Simulation summary

- CrMo$_{2}$N$_{3}$ in Cmc2$_{1}$: MACE-MPA-0 (machine-learned potential) unit-cell volume 227.1 Å³, number of atoms in the cell 24, volume per atom 9.464 Å³
- F$_{2}$STh in Pmmn: DFT (r2SCAN) unit cell volume (8 atoms) 129.9 Å³
- LiMgIn4 in P4/mmm: DFT (r2SCAN) volume of the conventional unit cell (12 atoms) 274.0 Å³
- BeCl$_{7}$NaTi in C2/m: r2SCAN+U volume of the unit cell (Z = 4) 1268 Å³
- BiSb$_{3}$Te$_{6}$ in Cm: PET-OMat-S+D3(BJ) (machine-learned potential) unit-cell volume (Z = 2) 648.5 Å³
- Al$_{5}$GaN$_{6}$ in P31m: DFT (LDA) volume of the unit cell 123.9 Å³, number of formula units Z 1
- Be$_{2}$ZnZr$_{2}$ in P4/mbm: DFT (r2SCAN) volume of the conventional unit cell (10 atoms) 154.4 Å³
- Hf3As2S3 in P-62m: optB88-vdW cell volume (Z = 1) 165.5 Å³
- Hg$_{3}$SeSnTe$_{3}$ in R3m: DFT (PBEsol) conventional cell volume (hexagonal axes) 642.4 Å³, number of atoms in the cell 24
- CdSe$_{2}$Sn in P3m1: DFT (PBEsol) volume of the unit cell (12 atoms) 380.5 Å³, volume per atom 31.71 Å³
- SnSi2O6 in C2: MACE-MPA-0 (machine-learned potential) volume of the unit cell (Z = 2) 268.1 Å³
- MgNa$_{5}$SbSn in R3m: r2SCAN+rVV10 unit-cell volume (hexagonal axes) 594.2 Å³, number of formula units Z 3
- wurtzite boron phosphide in P6$_{3}$mc: AM05 cell volume V (4 atoms) 46.04 Å³
- C$_{2}$NO$_{3}$Y$_{6}$ in C2/m: DFT (PBEsol) conventional cell volume (24 atoms) 348.6 Å³
- AgO$_{3}$Se in C2/m: r2SCAN+rVV10 cell volume V (Z = 4) 310.4 Å³
- calcium metagermanate in P-1: DFT (r2SCAN) unit-cell volume (30 atoms) 404.7 Å³, volume per atom 13.49 Å³